Computed values

Compound  Symmetry  Theory  Result
monoclinic Ba5Pt5Zn2  No. 12  r²SCAN  energy above the convex hull 67 meV atom⁻¹; cohesive energy 4.21 eV/atom; DOS(EF) 0.24 per eV per atom; bare electronic specific heat coefficient γ 6.8 mJ/(mol K²); density 8.95 g/cm3; heat of formation with spin-orbit effects included -0.697 eV/atom
orthorhombic Co3Al2B2  No. 65  PBEsol+DMFT  Sommerfeld coefficient γ 13.517 mJ/(mol K²)
monoclinic Cu2ZnGeTeS3  No. 8  r²SCAN  vibrational contribution to the entropy at 50 K 32.8 J/(mol K); vibrational contribution to the entropy at 100 K 92.8 J/(mol K); vibrational contribution to the entropy at 200 K 192.8 J/(mol K); vibrational contribution to the entropy at 298 K 263.2 J/(mol K); vibrational contribution to the entropy at 600 K 396.8 J/(mol K); vibrational contribution to the entropy at 1000 K 497.6 J/(mol K)
tetragonal Y2MgAl2  No. 127  r²SCAN  energy above the convex hull 14 meV atom⁻¹; cohesive energy 3.82 eV/atom; DOS(EF) 0.63 per eV per atom; bare electronic specific heat coefficient γ 7.40 mJ/(mol K²); density 3.47 g/cm3